* triclinic Li$_7$O$_6$Os in P1, No. 1: r²SCAN abs(m$_{spin}$) on Os (SOC) 1.35 μ_B
* orthorhombic Ce$_2$O$_5$RaV in Immm, No. 71: r2SCAN+U abs(m$_{spin}$) on Ce (SOC) 0.90 μ_B, abs(m$_{spin}$) on V (SOC) 1.95 μ_B
* monoclinic Cu$_2$Mn$_2$Pd$_2$Pt in C2/m, No. 12: r²SCAN abs(m$_{spin}$) on Mn (SOC) 4.04 μ_B
* Gd2GeWO8 in I-4: r²SCAN abs(m$_{spin}$) on Gd (SOC) 6.86 μ_B
* V3Te4Se2 in P3m1: r2SCAN+rVV10 abs(m$_{spin}$) on V (SOC) 1.21 μ_B
* monoclinic Cs$_3$Pu$_2$ScTe$_6$ in C2/m, No. 12: r2SCAN+rVV10 abs(m$_{spin}$) on Pu (SOC) 4.79 μ_B
* tetragonal MnPd$_5$Sb in P4/mmm, No. 123: r²SCAN abs(m$_{spin}$) on Mn (SOC) 4.24 μ_B, net spin magnetic moment including spin–orbit interaction 4.55 μB per formula unit
* rhombohedral AgBi$_2$S$_6$U in R3, No. 146: r2SCAN+rVV10 abs(m$_{spin}$) on U (SOC) 1.10 μ_B
* Cs2RbIrO4 in I-4m2: r²SCAN abs(m$_{spin}$) on Ir (SOC) 0.63 μ_B, abs(m$_{spin}$) on O (SOC) 0.20 μ_B
* Hf2MnAl3 in R-3m: r²SCAN abs(m$_{spin}$) on Mn (SOC) 3.24 μ_B
* tetragonal FeIrP$_2$Sr in I$\bar{4}$m2, No. 119: r²SCAN abs(m$_{spin}$) on Fe (SOC) 2.22 μ_B
* rhombohedral Br$_2$EuHg in R$\bar{3}$m, No. 166: r2SCAN+rVV10 abs(m$_{spin}$) on Eu (SOC) 6.86 μ_B, net spin magnetic moment including spin–orbit interaction 6.98 μB per formula unit
* tetragonal Am$_2$O$_9$Th$_3$ in I$\bar{4}$m2, No. 119: r²SCAN abs(m$_{spin}$) on Am (SOC) 5.14 μ_B, net spin magnetic moment including spin–orbit interaction 11.68 μB per formula unit
* tetragonal Au$_3$MnZn$_4$ in I4/mmm, No. 139: r²SCAN abs(m$_{spin}$) on Mn (SOC) 4.02 μ_B, net spin magnetic moment including spin–orbit interaction 4.14 μB per formula unit
* orthorhombic AgF$_8$Li$_2$Pt in Cmmm, No. 65: r²SCAN abs(m$_{spin}$) on Ag (SOC) 0.51 μ_B
* tetragonal CoPt$_6$V in P4/mmm, No. 123: r²SCAN abs(m$_{spin}$) on V (SOC) 1.35 μ_B, abs(m$_{spin}$) on Co (SOC) 2.28 μ_B
* tetragonal SbTiV$_2$ in P4$_2$/mmc, No. 131: r²SCAN abs(m$_{spin}$) on V (SOC) 1.34 μ_B
* monoclinic Cu$_2$PuRb$_2$Se$_4$ in C2/m, No. 12: r2SCAN+rVV10 abs(m$_{spin}$) on Pu (SOC) 4.14 μ_B
* RaEuTe2 in R-3m: r2SCAN+rVV10 abs(m$_{spin}$) on Eu (SOC) 6.88 μ_B, net spin magnetic moment including spin–orbit interaction 6.98 μB per formula unit
* monoclinic NpO$_5$RbTi in C2/c, No. 15: r2SCAN+U abs(m$_{spin}$) on Np (SOC) 1.69 μ_B, net spin magnetic moment including spin–orbit interaction 1.90 μB per formula unit
* TlS2O6F2 in P-3: r2SCAN+rVV10 abs(m$_{spin}$) on Tl (SOC) 0.27 μ_B
* rhombohedral Ac$_3$CeCs$_4$Se$_8$ in R$\bar{3}$m, No. 166: r2SCAN+rVV10 abs(m$_{spin}$) on Ce (SOC) 1.01 μ_B, net spin magnetic moment including spin–orbit interaction 0.99 μB per formula unit
* CoIrGa2 in P4/mmm: r²SCAN abs(m$_{spin}$) on Co (SOC) 0.85 μ_B, net spin magnetic moment including spin–orbit interaction 0.62 μB per formula unit
* K2FePt2O6 in C2/m: r2SCAN+U abs(m$_{spin}$) on Fe (SOC) 3.49 μ_B
* rhombohedral I$_6$K$_2$MnPb in R$\bar{3}$, No. 148: r2SCAN+U+rVV10 abs(m$_{spin}$) on Mn (SOC) 4.62 μ_B
* RaMn(SO4)2 in C2/m: r2SCAN+U abs(m$_{spin}$) on Mn (SOC) 4.25 μ_B
* tetragonal F$_5$Fr$_2$Mn in P4/mmm, No. 123: r2SCAN+U abs(m$_{spin}$) on Mn (SOC) 3.29 μ_B
* orthorhombic F$_4$ORaV in Fdd2, No. 43: r2SCAN+U abs(m$_{spin}$) on V (SOC) 0.73 μ_B, net spin magnetic moment including spin–orbit interaction 1.00 μB per formula unit
* tetragonal Al$_2$Co$_3$IrMn$_2$ in P$\bar{4}$m2, No. 115: r²SCAN abs(m$_{spin}$) on Mn (SOC) 3.00 μ_B, abs(m$_{spin}$) on Co (SOC) 1.02 μ_B, net spin magnetic moment including spin–orbit interaction 8.34 μB per formula unit
* monoclinic Br$_6$Cs$_2$NpRb in P2$_1$/c, No. 14: r2SCAN+U abs(m$_{spin}$) on Np (SOC) 3.65 μ_B, net spin magnetic moment including spin–orbit interaction 3.88 μB per formula unit
* tetragonal FePt$_{15}$Zn$_4$ in P4/mmm, No. 123: r²SCAN abs(m$_{spin}$) on Fe (SOC) 3.52 μ_B
* Ba2BiFeS5 in Pnma: r2SCAN+rVV10 abs(m$_{spin}$) on Fe (SOC) 3.46 μ_B